Computed values

Calculations on an InₓGa₁₋ₓAs (x = 0.625)/InₓAl₁₋ₓAs (x = 0.625) heterostructure grown on InP(001) with HSE06 + spin-orbit coupling yield a CBO (In₀.₆₂₅Al₀.₃₇₅As − In₀.₆₂₅Ga₀.₃₇₅As) of 0.428 eV, a VBO (In₀.₆₂₅Ga₀.₃₇₅As − In₀.₆₂₅Al₀.₃₇₅As) of 0.185 eV, a calculated band gap of In₀.₆₂₅Ga₀.₃₇₅As of 0.536 eV and a calculated band gap of In₀.₆₂₅Al₀.₃₇₅As of 1.15 eV.
Calculations on an InₓGa₁₋ₓAs (x = 0.875)/InAs₁₋ₓPₓ (x = 0.9375) heterostructure grown on GaSb(001) with HSE06 + spin-orbit coupling yield a CBO (InAs₀.₀₆₂₅P₀.₉₃₇₅ − In₀.₈₇₅Ga₀.₁₂₅As) of 0.442 eV, a VBO (In₀.₈₇₅Ga₀.₁₂₅As − InAs₀.₀₆₂₅P₀.₉₃₇₅) of 0.240 eV, a calculated band gap of In₀.₈₇₅Ga₀.₁₂₅As of 0.218 eV and a calculated band gap of InAs₀.₀₆₂₅P₀.₉₃₇₅ of 0.901 eV.
With HSE06 + spin-orbit coupling, we obtain for Si0.25Ge0.71875Sn0.03125/Si0.5Ge0.5 on Si0.5Ge0.5(001) a CBO (Si₀.₅Ge₀.₅ − Si₀.₂₅Ge₀.₇₁₈₇₅Sn₀.₀₃₁₂₅) of -0.121 eV, a VBO (Si₀.₂₅Ge₀.₇₁₈₇₅Sn₀.₀₃₁₂₅ − Si₀.₅Ge₀.₅) of 0.350 eV, a calculated band gap of Si₀.₂₅Ge₀.₇₁₈₇₅Sn₀.₀₃₁₂₅ of 0.739 eV and a calculated band gap of Si₀.₅Ge₀.₅ of 0.968 eV.
With HSE06 + spin-orbit coupling, we obtain for Al0.5625Ga0.4375As/In0.25Al0.75As0.3125P0.6875 on GaAs(110) a CBO (In₀.₂₅Al₀.₇₅As₀.₃₁₂₅P₀.₆₈₇₅ − Al₀.₅₆₂₅Ga₀.₄₃₇₅As) of -0.252 eV, a VBO (Al₀.₅₆₂₅Ga₀.₄₃₇₅As − In₀.₂₅Al₀.₇₅As₀.₃₁₂₅P₀.₆₈₇₅) of 0.379 eV, a calculated band gap of Al₀.₅₆₂₅Ga₀.₄₃₇₅As of 1.943 eV and a calculated band gap of In₀.₂₅Al₀.₇₅As₀.₃₁₂₅P₀.₆₈₇₅ of 2.070 eV.
With HSE06 + spin-orbit coupling, we obtain for Al0.1875Ga0.8125N/Al0.25Ga0.75N on Al0.1875Ga0.8125N(10−10) a CBO (Al₀.₂₅Ga₀.₇₅N − Al₀.₁₈₇₅Ga₀.₈₁₂₅N) of 0.0649 eV, a calculated band gap of Al₀.₁₈₇₅Ga₀.₈₁₂₅N of 3.62 eV and a calculated band gap of Al₀.₂₅Ga₀.₇₅N of 3.74 eV.
With HSE06 + spin-orbit coupling, we obtain for a GaAs/AlAs₁₋ₓPₓ (x = 0.25) heterostructure grown on GaAs(001) a CBO (AlAs₀.₇₅P₀.₂₅ − GaAs) of -0.0318 eV, a VBO (GaAs − AlAs₀.₇₅P₀.₂₅) of 0.668 eV, a calculated band gap of GaAs of 1.30 eV and a calculated band gap of AlAs₀.₇₅P₀.₂₅ of 1.94 eV.
With HSE06 + spin-orbit coupling, we obtain for an In₀.₁₈₇₅Al₀.₁₈₇₅Ga₀.₆₂₅Sb/AlSb heterostructure grown on InAs(001) a CBO (AlSb − In₀.₁₈₇₅Al₀.₁₈₇₅Ga₀.₆₂₅Sb) of 0.274 eV, a VBO (In₀.₁₈₇₅Al₀.₁₈₇₅Ga₀.₆₂₅Sb − AlSb) of 0.425 eV, a calculated band gap of In₀.₁₈₇₅Al₀.₁₈₇₅Ga₀.₆₂₅Sb of 0.720 eV and a calculated band gap of AlSb of 1.419 eV.
Calculations on a GaAs₀.₀₆₂₅P₀.₃₁₂₅Sb₀.₆₂₅/AlP heterostructure grown on In₀.₀₁₈Ga₀.₉₈₂As(110) with HSE06 + spin-orbit coupling yield a CBO (AlP − GaAs₀.₀₆₂₅P₀.₃₁₂₅Sb₀.₆₂₅) of -0.158 eV, a VBO (GaAs₀.₀₆₂₅P₀.₃₁₂₅Sb₀.₆₂₅ − AlP) of 1.57 eV, a calculated band gap of GaAs₀.₀₆₂₅P₀.₃₁₂₅Sb₀.₆₂₅ of 0.625 eV and a calculated band gap of AlP of 2.04 eV.
Calculations on In0.8125Ga0.1875P/InP on InP(001) with HSE06 + spin-orbit coupling yield a CBO (InP − In₀.₈₁₂₅Ga₀.₁₈₇₅P) of -0.0552 eV, a VBO (In₀.₈₁₂₅Ga₀.₁₈₇₅P − InP) of 0.0711 eV, a calculated band gap of In₀.₈₁₂₅Ga₀.₁₈₇₅P of 1.37 eV and a calculated band gap of InP of 1.38 eV.
With HSE06 + spin-orbit coupling, we obtain for an AlP₁₋ₓSbₓ (x = 0.9375)/AlₓGa₁₋ₓSb (x = 0.3125) heterostructure grown on GaSb(001) a CBO (Al₀.₃₁₂₅Ga₀.₆₈₇₅Sb − AlP₀.₀₆₂₅Sb₀.₉₃₇₅) of -0.145 eV, a VBO (AlP₀.₀₆₂₅Sb₀.₉₃₇₅ − Al₀.₃₁₂₅Ga₀.₆₈₇₅Sb) of -0.362 eV, a calculated band gap of AlP₀.₀₆₂₅Sb₀.₉₃₇₅ of 1.49 eV and a calculated band gap of Al₀.₃₁₂₅Ga₀.₆₈₇₅Sb of 0.984 eV.
With HSE06 + spin-orbit coupling, we obtain for an In₀.₁₈₇₅Al₀.₃₇₅Ga₀.₄₃₇₅N/InₓGa₁₋ₓN (x = 0.0625) heterostructure grown on GaN(0001) a CBO (In₀.₀₆₂₅Ga₀.₉₃₇₅N − In₀.₁₈₇₅Al₀.₃₇₅Ga₀.₄₃₇₅N) of -0.084 eV, a calculated band gap of In₀.₁₈₇₅Al₀.₃₇₅Ga₀.₄₃₇₅N of 3.201 eV and a calculated band gap of In₀.₀₆₂₅Ga₀.₉₃₇₅N of 2.962 eV.
Calculations on a ZnₓCd₁₋ₓSe (x = 0.1875)/Cd₀.₅Mg₀.₅Se₀.₆₂₅Te₀.₃₇₅ heterostructure grown on GaSb(001) with HSE06 + spin-orbit coupling yield a CBO (Cd₀.₅Mg₀.₅Se₀.₆₂₅Te₀.₃₇₅ − Zn₀.₁₈₇₅Cd₀.₈₁₂₅Se) of 0.640 eV, a VBO (Zn₀.₁₈₇₅Cd₀.₈₁₂₅Se − Cd₀.₅Mg₀.₅Se₀.₆₂₅Te₀.₃₇₅) of -0.128 eV, a calculated band gap of Zn₀.₁₈₇₅Cd₀.₈₁₂₅Se of 1.44 eV and a calculated band gap of Cd₀.₅Mg₀.₅Se₀.₆₂₅Te₀.₃₇₅ of 1.95 eV.
With a dielectric-dependent hybrid + spin-orbit coupling, we obtain for a BaₓSr₁₋ₓZrO₃ (x = 0.5)/SrSnO₃ heterostructure grown on Ba₀.₅Sr₀.₅ZrO₃(001) (remark: this method failed a lab check: barrier for electrons) a CBO (SrSnO₃ − Ba₀.₅Sr₀.₅ZrO₃) of -1.816 eV.
Calculations on a PbHfₓTi₁₋ₓO₃ (x = 0.5)/BaSnO₃ heterostructure grown on NdScO₃(001) with a dielectric-dependent hybrid + spin-orbit coupling (remark: this method failed a lab check: barrier for electrons) yield a CBO (BaSnO₃ − PbHf₀.₅Ti₀.₅O₃) of -1.128 eV.
With HSE06 + spin-orbit coupling, we obtain for an In₀.₃₁₂₅Ga₀.₆₈₇₅As₀.₅₆₂₅P₀.₄₃₇₅/InₓGa₁₋ₓAs (x = 0.125) heterostructure grown on In₀.₁₂₅Al₀.₈₇₅As(001) a CBO (In₀.₁₂₅Ga₀.₈₇₅As − In₀.₃₁₂₅Ga₀.₆₈₇₅As₀.₅₆₂₅P₀.₄₃₇₅) of -0.124 eV, a VBO (In₀.₃₁₂₅Ga₀.₆₈₇₅As₀.₅₆₂₅P₀.₄₃₇₅ − In₀.₁₂₅Ga₀.₈₇₅As) of -0.163 eV, a calculated band gap of In₀.₃₁₂₅Ga₀.₆₈₇₅As₀.₅₆₂₅P₀.₄₃₇₅ of 1.31 eV and a calculated band gap of In₀.₁₂₅Ga₀.₈₇₅As of 1.02 eV.
With HSE06 + spin-orbit coupling, we obtain for a GaAs₁₋ₓSbₓ (x = 0.3125)/In₀.₁₈₇₅Al₀.₃₁₂₅Ga₀.₅As heterostructure grown on In₀.₂₅Al₀.₇₅As(001) a CBO (In₀.₁₈₇₅Al₀.₃₁₂₅Ga₀.₅As − GaAs₀.₆₈₇₅Sb₀.₃₁₂₅) of 0.0857 eV, a VBO (GaAs₀.₆₈₇₅Sb₀.₃₁₂₅ − In₀.₁₈₇₅Al₀.₃₁₂₅Ga₀.₅As) of 0.496 eV, a calculated band gap of GaAs₀.₆₈₇₅Sb₀.₃₁₂₅ of 0.834 eV and a calculated band gap of In₀.₁₈₇₅Al₀.₃₁₂₅Ga₀.₅As of 1.42 eV.
With HSE06 + spin-orbit coupling, we obtain for an AlAs/In₀.₃₁₂₅Ga₀.₆₈₇₅As₀.₇₅P₀.₂₅ heterostructure grown on Al₀.₆₂₅Ga₀.₃₇₅As(001) a CBO (In₀.₃₁₂₅Ga₀.₆₈₇₅As₀.₇₅P₀.₂₅ − AlAs) of -0.275 eV, a VBO (AlAs − In₀.₃₁₂₅Ga₀.₆₈₇₅As₀.₇₅P₀.₂₅) of -0.554 eV, a calculated band gap of AlAs of 1.985 eV and a calculated band gap of In₀.₃₁₂₅Ga₀.₆₈₇₅As₀.₇₅P₀.₂₅ of 1.156 eV.
With HSE06 + spin-orbit coupling, we obtain for an In₀.₁₈₇₅Al₀.₀₆₂₅Ga₀.₇₅As/In₀.₁₈₇₅Ga₀.₈₁₂₅As₀.₇₅Sb₀.₂₅ heterostructure grown on GaAs(001) a CBO (In₀.₁₈₇₅Ga₀.₈₁₂₅As₀.₇₅Sb₀.₂₅ − In₀.₁₈₇₅Al₀.₀₆₂₅Ga₀.₇₅As) of 0.0205 eV, a VBO (In₀.₁₈₇₅Al₀.₀₆₂₅Ga₀.₇₅As − In₀.₁₈₇₅Ga₀.₈₁₂₅As₀.₇₅Sb₀.₂₅) of -0.417 eV, a calculated band gap of In₀.₁₈₇₅Al₀.₀₆₂₅Ga₀.₇₅As of 1.12 eV and a calculated band gap of In₀.₁₈₇₅Ga₀.₈₁₂₅As₀.₇₅Sb₀.₂₅ of 0.726 eV.
Calculations on In0.0625Al0.4375Ga0.5P/AlAs0.5P0.5 on GaAs0.25P0.75(001) with HSE06 + spin-orbit coupling yield a CBO (AlAs₀.₅P₀.₅ − In₀.₀₆₂₅Al₀.₄₃₇₅Ga₀.₅P) of -0.239 eV, a VBO (In₀.₀₆₂₅Al₀.₄₃₇₅Ga₀.₅P − AlAs₀.₅P₀.₅) of -0.002 eV, a calculated band gap of In₀.₀₆₂₅Al₀.₄₃₇₅Ga₀.₅P of 2.184 eV and a calculated band gap of AlAs₀.₅P₀.₅ of 1.944 eV.
With HSE06 + spin-orbit coupling, we obtain for an InₓAl₁₋ₓAs (x = 0.5)/InP heterostructure grown on InP(001) a CBO (InP − In₀.₅Al₀.₅As) of -0.222 eV, a VBO (In₀.₅Al₀.₅As − InP) of 0.177 eV, a calculated band gap of In₀.₅Al₀.₅As of 1.43 eV and a calculated band gap of InP of 1.38 eV.
With HSE06 + spin-orbit coupling, we obtain for an InₓGa₁₋ₓP (x = 0.1875)/Al₀.₃₁₂₅Ga₀.₆₈₇₅As₀.₈₁₂₅P₀.₁₈₇₅ heterostructure grown on GaAs(001) a CBO (Al₀.₃₁₂₅Ga₀.₆₈₇₅As₀.₈₁₂₅P₀.₁₈₇₅ − In₀.₁₈₇₅Ga₀.₈₁₂₅P) of 0.146 eV, a VBO (In₀.₁₈₇₅Ga₀.₈₁₂₅P − Al₀.₃₁₂₅Ga₀.₆₈₇₅As₀.₈₁₂₅P₀.₁₈₇₅) of -0.130 eV, a calculated band gap of In₀.₁₈₇₅Ga₀.₈₁₂₅P of 1.849 eV and a calculated band gap of Al₀.₃₁₂₅Ga₀.₆₈₇₅As₀.₈₁₂₅P₀.₁₈₇₅ of 1.864 eV.
With HSE06 + spin-orbit coupling, we obtain for an In₀.₂₅Ga₀.₇₅As₀.₃₁₂₅Sb₀.₆₈₇₅/In₀.₁₈₇₅Al₀.₈₁₂₅As₀.₂₅Sb₀.₇₅ heterostructure grown on InAs(001) a CBO (In₀.₁₈₇₅Al₀.₈₁₂₅As₀.₂₅Sb₀.₇₅ − In₀.₂₅Ga₀.₇₅As₀.₃₁₂₅Sb₀.₆₈₇₅) of 0.771 eV, a VBO (In₀.₂₅Ga₀.₇₅As₀.₃₁₂₅Sb₀.₆₈₇₅ − In₀.₁₈₇₅Al₀.₈₁₂₅As₀.₂₅Sb₀.₇₅) of 0.355 eV, a calculated band gap of In₀.₂₅Ga₀.₇₅As₀.₃₁₂₅Sb₀.₆₈₇₅ of 0.336 eV and a calculated band gap of In₀.₁₈₇₅Al₀.₈₁₂₅As₀.₂₅Sb₀.₇₅ of 1.46 eV.
Calculations on an AlₓGa₁₋ₓAs (x = 0.8125)/ZnSe heterostructure grown on GaAs(110) with HSE06 + spin-orbit coupling (remark: this method failed a lab check: barrier for electrons) yield a CBO (ZnSe − Al₀.₈₁₂₅Ga₀.₁₈₇₅As) of -0.258 eV.
Calculations on Ge/ZnSe on Ge(110) with HSE06 + spin-orbit coupling (remark: this method failed a lab check: barrier for electrons) yield a CBO (ZnSe − Ge) of 0.048 eV. In the lab, the interface of Ge with ZnSe shows a conduction band offset of 0.51 eV (in size, average value, amorphous and crystalline Ge, photoemission).
Calculations on an AlₓGa₁₋ₓSb (x = 0.625)/InₓAl₁₋ₓAs (x = 0.875) heterostructure grown on InAs(001) with HSE06 + spin-orbit coupling yield a CBO (In₀.₈₇₅Al₀.₁₂₅As − Al₀.₆₂₅Ga₀.₃₇₅Sb) of -1.220 eV, a VBO (Al₀.₆₂₅Ga₀.₃₇₅Sb − In₀.₈₇₅Al₀.₁₂₅As) of 0.425 eV, a calculated band gap of Al₀.₆₂₅Ga₀.₃₇₅Sb of 1.282 eV and a calculated band gap of In₀.₈₇₅Al₀.₁₂₅As of 0.487 eV.
With HSE06 + spin-orbit coupling, we obtain for an AlAs₁₋ₓPₓ (x = 0.9375)/GaAs heterostructure grown on GaAs(001) a CBO (GaAs − AlAs₀.₀₆₂₅P₀.₉₃₇₅) of 0.313 eV, a VBO (AlAs₀.₀₆₂₅P₀.₉₃₇₅ − GaAs) of -0.880 eV, a calculated band gap of AlAs₀.₀₆₂₅P₀.₉₃₇₅ of 1.871 eV and a calculated band gap of GaAs of 1.304 eV.
Calculations on an Al₀.₁₂₅Ga₀.₈₇₅As₀.₈₇₅P₀.₁₂₅/AlₓGa₁₋ₓAs (x = 0.1875) heterostructure grown on GaAs(110) with HSE06 + spin-orbit coupling yield a CBO (Al₀.₁₈₇₅Ga₀.₈₁₂₅As − Al₀.₁₂₅Ga₀.₈₇₅As₀.₈₇₅P₀.₁₂₅) of 0.019 eV, a VBO (Al₀.₁₂₅Ga₀.₈₇₅As₀.₈₇₅P₀.₁₂₅ − Al₀.₁₈₇₅Ga₀.₈₁₂₅As) of -0.003 eV, a calculated band gap of Al₀.₁₂₅Ga₀.₈₇₅As₀.₈₇₅P₀.₁₂₅ of 1.518 eV and a calculated band gap of Al₀.₁₈₇₅Ga₀.₈₁₂₅As of 1.534 eV.
With HSE06 + spin-orbit coupling, we obtain for a ZnS₁₋ₓTeₓ (x = 0.875)/MgSe₁₋ₓTeₓ (x = 0.3125) heterostructure grown on GaSb(110) a CBO (MgSe₀.₆₈₇₅Te₀.₃₁₂₅ − ZnS₀.₁₂₅Te₀.₈₇₅) of 0.065 eV, a VBO (ZnS₀.₁₂₅Te₀.₈₇₅ − MgSe₀.₆₈₇₅Te₀.₃₁₂₅) of 1.054 eV, a calculated band gap of ZnS₀.₁₂₅Te₀.₈₇₅ of 1.704 eV and a calculated band gap of MgSe₀.₆₈₇₅Te₀.₃₁₂₅ of 2.824 eV.
With HSE06 + spin-orbit coupling, we obtain for an InₓGa₁₋ₓAs (x = 0.375)/AlAs₁₋ₓSbₓ (x = 0.25) heterostructure grown on In₀.₃₇₅Ga₀.₆₂₅As(001) a CBO (AlAs₀.₇₅Sb₀.₂₅ − In₀.₃₇₅Ga₀.₆₂₅As) of 0.633 eV, a VBO (In₀.₃₇₅Ga₀.₆₂₅As − AlAs₀.₇₅Sb₀.₂₅) of 0.215 eV, a calculated band gap of In₀.₃₇₅Ga₀.₆₂₅As of 0.743 eV and a calculated band gap of AlAs₀.₇₅Sb₀.₂₅ of 1.59 eV.
With HSE06 + spin-orbit coupling, we obtain for ZnS0.25Se0.75/MgS on GaAs(001) a CBO (MgS − ZnS₀.₂₅Se₀.₇₅) of 0.544 eV, a VBO (ZnS₀.₂₅Se₀.₇₅ − MgS) of 1.57 eV, a calculated band gap of ZnS₀.₂₅Se₀.₇₅ of 2.42 eV and a calculated band gap of MgS of 4.53 eV.
With HSE06 + spin-orbit coupling, we obtain for a ZnₓCd₁₋ₓTe (x = 0.125)/Zn₀.₅Mg₀.₅S₀.₁₂₅Te₀.₈₇₅ heterostructure grown on Zn₀.₂₅Cd₀.₇₅Te(001) a CBO (Zn₀.₅Mg₀.₅S₀.₁₂₅Te₀.₈₇₅ − Zn₀.₁₂₅Cd₀.₈₇₅Te) of 0.607 eV, a VBO (Zn₀.₁₂₅Cd₀.₈₇₅Te − Zn₀.₅Mg₀.₅S₀.₁₂₅Te₀.₈₇₅) of 0.261 eV, a calculated band gap of Zn₀.₁₂₅Cd₀.₈₇₅Te of 1.30 eV and a calculated band gap of Zn₀.₅Mg₀.₅S₀.₁₂₅Te₀.₈₇₅ of 2.17 eV.
With HSE06 + spin-orbit coupling, we obtain for a GaAs/In₀.₅Al₀.₁₈₇₅Ga₀.₃₁₂₅P heterostructure grown on GaAs(001) a CBO (In₀.₅Al₀.₁₈₇₅Ga₀.₃₁₂₅P − GaAs) of 0.292 eV, a VBO (GaAs − In₀.₅Al₀.₁₈₇₅Ga₀.₃₁₂₅P) of 0.564 eV, a calculated band gap of GaAs of 1.304 eV and a calculated band gap of In₀.₅Al₀.₁₈₇₅Ga₀.₃₁₂₅P of 2.160 eV.